Calculated properties

tetragonal Rh2PdGa2 [P4/mbm, No. 127]
functional: r2SCAN meta-GGA
Im ε_inter at ħω = 0.5 eV: 68
Im ε_inter at ħω = 0.75 eV: 63
Im ε_inter at ħω = 1 eV: 42
Im ε_inter at ħω = 1.25 eV: 28
Im ε_inter at ħω = 1.5 eV: 22
Im ε_inter at ħω = 2 eV: 18

Y2MnAg [P4/mmm]
functional: r2SCAN meta-GGA
Im ε_inter at ħω = 3 eV: 8.8
Im ε_inter at ħω = 5 eV: 5.1

orthorhombic Sr4PdAg3 [Pmm2, No. 25]
functional: r2SCAN meta-GGA
Im ε_inter at ħω = 3 eV: 4.7
Im ε_inter at ħω = 5 eV: 2.6

tetragonal Ca4InO5 [I4/m, No. 87]
functional: r2SCAN meta-GGA
Im ε_inter at ħω = 0.5 eV: 0.00
Im ε_inter at ħω = 0.75 eV: 0.00
Im ε_inter at ħω = 1 eV: 0.00
Im ε_inter at ħω = 1.25 eV: 0.00
Im ε_inter at ħω = 1.5 eV: 0.00
Im ε_inter at ħω = 2 eV: 0.00

rhombohedral CaZrSb2 [R-3m, No. 166]
functional: r²SCAN+rVV10
Im ε_inter at ħω = 3 eV: 11
Im ε_inter at ħω = 5 eV: 7.9

Zr2Co [Pnma]
functional: r2SCAN meta-GGA
Im ε_inter at ħω = 0.5 eV: 55
Im ε_inter at ħω = 0.75 eV: 39
Im ε_inter at ħω = 1 eV: 27
Im ε_inter at ħω = 1.25 eV: 30
Im ε_inter at ħω = 1.5 eV: 29
Im ε_inter at ħω = 2 eV: 23

Y2MnCoSi2 [P-4m2]
functional: r2SCAN meta-GGA
Im ε_inter at ħω = 0.5 eV: 20
Im ε_inter at ħω = 0.75 eV: 25
Im ε_inter at ħω = 1 eV: 29
Im ε_inter at ħω = 1.25 eV: 26
Im ε_inter at ħω = 1.5 eV: 19
Im ε_inter at ħω = 2 eV: 16

B2 DySb
functional: r²SCAN+rVV10
Im ε_inter at ħω = 0.5 eV: 82
Im ε_inter at ħω = 0.75 eV: 34
Im ε_inter at ħω = 1 eV: 18
Im ε_inter at ħω = 1.25 eV: 9.6
Im ε_inter at ħω = 1.5 eV: 6.8
Im ε_inter at ħω = 2 eV: 5.8

trigonal SnSb2Te3 [P-3m1, No. 164]
functional: r²SCAN+rVV10
Im ε_inter at ħω = 0.5 eV: 45
Im ε_inter at ħω = 0.75 eV: 11
Im ε_inter at ħω = 1 eV: 10
Im ε_inter at ħω = 1.25 eV: 15
Im ε_inter at ħω = 1.5 eV: 30
Im ε_inter at ħω = 2 eV: 41

RuRhSi2 [Cm]
functional: r2SCAN meta-GGA
Im ε_inter at ħω = 3 eV: 18
Im ε_inter at ħω = 5 eV: 9.9

orthorhombic LaMgPd2In4 [Amm2, No. 38]
functional: r2SCAN meta-GGA
Im ε_inter at ħω = 0.5 eV: 62
Im ε_inter at ħω = 0.75 eV: 52
Im ε_inter at ħω = 1 eV: 44
Im ε_inter at ħω = 1.25 eV: 36
Im ε_inter at ħω = 1.5 eV: 28
Im ε_inter at ħω = 2 eV: 20

Ca2Pd4SnSi3 [P-4m2]
functional: r2SCAN meta-GGA
Im ε_inter at ħω = 3 eV: 4.1
Im ε_inter at ħω = 5 eV: 6.8

orthorhombic YPbSn [Cmcm, No. 63]
functional: r2SCAN meta-GGA
Im ε_inter at ħω = 0.5 eV: 86
Im ε_inter at ħω = 0.75 eV: 49
Im ε_inter at ħω = 1 eV: 33
Im ε_inter at ħω = 1.25 eV: 23
Im ε_inter at ħω = 1.5 eV: 22
Im ε_inter at ħω = 2 eV: 18

hexagonal LiRh [P-6m2, No. 187]
functional: r2SCAN meta-GGA
Im ε_inter at ħω = 0.5 eV: 14
Im ε_inter at ħω = 0.75 eV: 12
Im ε_inter at ħω = 1 eV: 16
Im ε_inter at ħω = 1.25 eV: 19
Im ε_inter at ħω = 1.5 eV: 16
Im ε_inter at ħω = 2 eV: 11

monoclinic Y2ScHfAs4 [P2/m, No. 10]
functional: r2SCAN meta-GGA
Im ε_inter at ħω = 0.5 eV: 2.3
Im ε_inter at ħω = 0.75 eV: 2.0
Im ε_inter at ħω = 1 eV: 3.8
Im ε_inter at ħω = 1.25 eV: 6.1
Im ε_inter at ħω = 1.5 eV: 6.9
Im ε_inter at ħω = 2 eV: 8.8

Ca2LaAl [P4mm]
functional: r2SCAN meta-GGA
Im ε_inter at ħω = 3 eV: 5.1
Im ε_inter at ħω = 5 eV: 3.5